InPt2Ti2 (space group P4/mbm) by r2SCAN+SOC → volume of the conventional unit cell 170.8 Å³, number of formula units Z 2
skutterudite Ru4CeP12 by RPBE → volume of the conventional unit cell 536.5 Å³, number of formula units Z 2
MgSrO2 (space group P4/mmm) by PBEsol → volume of the conventional unit cell (Z = 1) 55.46 Å³, volume per atom 13.87 Å³
VMo4S4Se6 (space group P3m1) by r2SCAN+rVV10 (remark: doubtful) → volume of the conventional unit cell (Z = 1) 292.6 Å³
Fe3F8 (space group C2/m) by r2SCAN+U+rVV10 → volume of the conventional unit cell 280.3 Å³, number of atoms in the cell 22, volume per atom 12.74 Å³
Zn2AgZr (space group P4/mmm) by LAK → volume of the conventional unit cell (4 atoms) 74.06 Å³, volume per atom 18.52 Å³
AlGaBP3 (space group P63mc) by PBE+D3(BJ) → volume of the conventional unit cell (Z = 2) 188.6 Å³
CoK2S2 (space group Ibam) by r2SCAN+rVV10 → volume of the conventional unit cell (20 atoms) 501.4 Å³
Sc2TiMnC4 (space group Immm) by PBE → volume of the conventional unit cell 171.5 Å³, number of atoms in the cell 16
NiAs2S4 (space group C2/m) by r2SCAN+rVV10 → volume of the conventional unit cell 850.5 Å³, number of formula units Z 6
Hg2SrAs2 (space group P-3m1) by r2SCAN+rVV10 → volume of the conventional unit cell (5 atoms) 128.8 Å³
wurtzite cadmium monoxide (space group P63mc) by PET-OMat-S (machine-learned potential) → volume of the conventional unit cell (Z = 2) 68.31 Å³, volume per atom 17.08 Å³
FeCoPt (space group I4mm) by PET-OMat-S (machine-learned potential) → volume of the conventional unit cell (6 atoms) 77.88 Å³, volume per atom 12.98 Å³
La3AlO6 (space group R32) by SevenNet-l3i5 (machine-learned potential) → volume of the conventional unit cell (hexagonal axes, Z = 6) 938.7 Å³
TiRuO3 (space group R3c) by PBEsol → volume of the conventional unit cell (hexagonal axes) 300.0 Å³, number of atoms in the cell 30
ZnRh2Mg3Y3 (space group P-62m) by r2SCAN → volume of the conventional unit cell 190.0 Å³, number of atoms in the cell 9
MgSe (space group P42/mnm) by HSE06 → volume of the conventional unit cell (Z = 4) 219.2 Å³, volume per atom 27.39 Å³
HfNi2Si2 (space group I4/mmm) by PBEsol → volume of the conventional unit cell 132.4 Å³, number of atoms in the cell 10
Pb2Pd (space group I4/mcm) by PBEsol → volume of the conventional unit cell (Z = 4) 275.0 Å³
PtSnS2Se2 (space group P3m1) by PBE+D3(BJ) → volume of the conventional unit cell (Z = 2) 260.3 Å³
Cu3Sn (space group P-6m2) by PET-OMAD-S (machine-learned potential) → volume of the conventional unit cell 59.93 Å³, number of atoms in the cell 4
Cd8SeTe7 (space group P-4m2) by PET-OMat-S (machine-learned potential) → volume of the conventional unit cell 568.2 Å³, number of formula units Z 1, volume per atom 35.51 Å³
K2O (dipotassium monoxide) (space group Pnma) by r2SCAN → volume of the conventional unit cell (12 atoms) 237.4 Å³
NbSiSe3 (space group R-3) by r2SCAN+rVV10 → volume of the conventional unit cell (hexagonal axes, 30 atoms) 692.4 Å³